{"formula": "ordered Si0.75Ge0.25C", "sg": "Cm", "xc": "BEEF-vdW", "remark": "doubtful: it includes the strain energy of another functional's geometry", "mixing energy relative to SiC and GeC in the P63mc structure [meV/atom]": 13.02}